First-principles data

Ga2ZnSiAs4 (space group I-42m, No. 121)
functional: r2SCAN
modulus of rigidity: 48 GPa
tensile modulus: 119 GPa